Simulation summary

r2SCAN gives Ni2GaSn2 (P-3m1) a magnetic moment of 0.00 μB/formula unit. r²SCAN+rVV10 gives AlMgH$_5$ (C222$_1$) a magnetic moment of 0.00 μB/formula unit. r2SCAN gives GaCoCsF$_6$ (Imma) a magnetic moment of 0.00 μB/formula unit. r2SCAN predicts that MnFeCo2Ni4 (Pmm2) (remark: another spin order may be lower) has a magnetic moment of 12.34 μB/formula unit.